Computed values

1. inverse spinel CuFe2O4 (Imma): r²SCAN+D4 cell volume V (28 atoms) 294.0 Å³
2. Mn2Pd3Ag3 (I4mm): SevenNet-l3i5 (machine-learned potential) conventional cell volume 258.6 Å³, number of atoms in the cell 16, volume per atom 16.16 Å³
3. ordered W0.5Mo0.5Ge0.25Si1.75 (P4mm): SOGGA11 unit cell volume 168.3 Å³, number of atoms in the cell 12, volume per atom 14.02 Å³
4. RbMgFeF6 (Ima2): r²SCAN+U conventional cell volume (36 atoms) 549.4 Å³, volume per atom 15.26 Å³
5. Cu3AlSi2B12 (P4_2/mmc): r²SCANh conventional cell volume 340.2 Å³, number of atoms in the cell 36
6. Ga3PAs2 (Imm2): PET-OMat-S (machine-learned potential) unit-cell volume 273.4 Å³, number of atoms in the cell 12
7. Zr2Mo2Si (P-1): r²SCAN unit-cell volume 1430 Å³, number of atoms in the cell 80
8. BaPt3 (R-3m): PET-OMat-S (machine-learned potential) conventional cell volume (hexagonal axes, Z = 3) 303.9 Å³
9. Nb2S (P4/nmm): r²SCAN+rVV10+SOC unit cell volume 102.7 Å³, number of atoms in the cell 6
10. HfCu4Al (F-43m): r²SCAN unit cell volume 325.9 Å³, number of atoms in the cell 24, volume per atom 13.58 Å³
11. PbSnO3 (P4mm): GGA-PBEsol cell volume (Z = 1) 68.73 Å³, volume per atom 13.75 Å³
12. C6ON4 (P2_1/c): r²SCAN+rVV10 conventional cell volume 613.4 Å³, number of atoms in the cell 44
13. Cs4SnPb3Cl12 (Im-3m): GGA-PBEsol unit cell volume 1398 Å³, number of formula units Z 2
14. AgAuCd2Sb2 (R3m): GGA-PBE volume of the unit cell (hexagonal axes) 446.6 Å³, number of formula units Z 3
15. Sr2ZnPAs (Cmc2_1): GGA-PBEsol cell volume 506.9 Å³, number of atoms in the cell 20
16. Ga3Al2Sb5 (R3m): BLYP unit cell volume (hexagonal axes) 970.3 Å³, number of atoms in the cell 30
17. zincblende ScN: r²SCAN unit cell volume (8 atoms) 116.5 Å³
18. ordered CuAl0.5Ga0.5Cl4 (C2): r²SCAN+D4+SOC (remark: doubtful: it relaxed to a cell whose proportions differ from the given one's by over 8%) conventional cell volume (24 atoms) 572.8 Å³
19. In2Ge2Te7 (Fd-3m): TM cell volume (88 atoms) 2705 Å³
20. HfMoV4 (F-43m): PET-OMat-S (machine-learned potential) volume of the conventional unit cell (Z = 4) 365.9 Å³
21. Na2PdF3Br (Amm2): GGA-PBEsol unit-cell volume 230.5 Å³, number of formula units Z 2
22. NaBaH3 (Imma): r²SCAN conventional cell volume 318.0 Å³, number of formula units Z 4
23. WPt2Cu (Pmmm): EAM (force field) unit cell volume 59.04 Å³, number of atoms in the cell 4
24. PtTiSF6 (P-1): r²SCAN+U+rVV10 unit cell volume 1032 Å³, number of atoms in the cell 72, volume per atom 14.33 Å³
25. Cu3PS4 (Pmn21): BLYP cell volume V 301.9 Å³, number of formula units Z 2
26. Nb2Se3 (P2_1/m): r²SCAN cell volume V 206.4 Å³, number of atoms in the cell 10
27. Nb3VAu2 (P1): r²SCAN unit cell volume 101.4 Å³, number of formula units Z 1, volume per atom 16.90 Å³
28. Se (P3_121): PBE+D3(BJ) conventional cell volume (3 atoms) 72.57 Å³, volume per atom 24.19 Å³
29. Hf2ZrTi2O10 (R3m): PET-OMat-S (machine-learned potential) unit cell volume (hexagonal axes) 466.8 Å³, number of formula units Z 3
30. CaYSe2 (P4/mmm): r²SCAN volume of the unit cell 98.60 Å³, number of atoms in the cell 4, volume per atom 24.65 Å³
31. high-pressure rhombohedral KO3Cl: DFT-LDA unit cell volume (hexagonal axes, 15 atoms) 215.1 Å³, volume per atom 14.34 Å³
32. Cu3SbSe4 (Pmn2_1): r²SCAN unit cell volume (Z = 2) 361.8 Å³, volume per atom 22.61 Å³